Calculated properties

At the r²SCAN+U level, triclinic copper niobate (P-1) shows a theoretical E<sub>g</sub> (direct) of 2.46 eV.
According to HSE06 hybrid DFT, Ba3InRhO6 (R-3c) has a theoretical E<sub>g</sub> (direct) of 3.58 eV and a theoretical band gap with SOC of 3.38 eV.